{"compound": "Li3MgPt2H12", "space_group": "P-4m2, #115", "method": "r2SCAN meta-GGA", "shear modulus [GPa]": 30, "tensile modulus [GPa]": 74}
{"compound": "V2F7", "space_group": "C2/c, #15", "method": "r2SCAN+U", "shear modulus [GPa]": 19.3, "tensile modulus [GPa]": 46.8, "Poisson coefficient": 0.21, "theoretical density [g/cm³]": 3.03, "incompressibility K [GPa]": 9.1, "universal anisotropic index": 11}
{"compound": "La2IrPdAs2O2", "space_group": "P-4m2, #115", "method": "r2SCAN meta-GGA", "shear modulus [GPa]": 35.2, "tensile modulus [GPa]": 93.9, "Poisson coefficient": 0.33, "theoretical density [g/cm³]": 8.48, "incompressibility K [GPa]": 92.2, "universal anisotropic index": 0.66}
{"compound": "Sr3Zn9Al2", "space_group": "Immm, #71", "method": "r2SCAN meta-GGA", "shear modulus [GPa]": 18.0, "tensile modulus [GPa]": 47.2, "Poisson coefficient": 0.31, "theoretical density [g/cm³]": 5.33, "incompressibility K [GPa]": 28.3, "universal anisotropic index": 21}
{"compound": "ScWF6", "space_group": "R-3", "method": "r2SCAN+U", "shear modulus [GPa]": 16.9, "tensile modulus [GPa]": 34.4, "Poisson coefficient": 0.02, "theoretical density [g/cm³]": 4.74, "incompressibility K [GPa]": 7.9, "universal anisotropic index": 11}
{"compound": "LaNbSi3", "space_group": "P63/mmc, #194", "method": "r2SCAN meta-GGA", "shear modulus [GPa]": 79.8, "tensile modulus [GPa]": 196, "Poisson coefficient": 0.23, "theoretical density [g/cm³]": 5.37, "incompressibility K [GPa]": 120, "universal anisotropic index": 0.02}
{"compound": "Cu3FeGaRh3O9", "space_group": "P3m1", "method": "r2SCAN+U", "shear modulus [GPa]": 51, "tensile modulus [GPa]": 140}
{"compound": "Sr8LaY7Te4S12", "space_group": "R3m, #160", "method": "DFT (PBEsol)", "shear modulus [GPa]": 41, "tensile modulus [GPa]": 102}
{"compound": "Ta4C3", "space_group": "R3m, #160", "method": "r2SCAN meta-GGA", "shear modulus [GPa]": 174, "tensile modulus [GPa]": 436}
{"compound": "Sr(BF4)2", "space_group": "C2/m", "method": "r2SCAN meta-GGA", "shear modulus [GPa]": 15.4, "tensile modulus [GPa]": 41.9, "Poisson coefficient": 0.36, "theoretical density [g/cm³]": 3.45, "incompressibility K [GPa]": 47.1, "universal anisotropic index": 23}
{"compound": "Y9ScB14O3", "space_group": "P3m1, #156", "method": "r2SCAN meta-GGA", "shear modulus [GPa]": 144, "tensile modulus [GPa]": 334}
{"compound": "TiVAs2", "space_group": "P-3m1, #164", "method": "r2SCAN meta-GGA", "shear modulus [GPa]": 65.9, "tensile modulus [GPa]": 164, "Poisson coefficient": 0.24, "theoretical density [g/cm³]": 5.98, "incompressibility K [GPa]": 103, "universal anisotropic index": 1.7}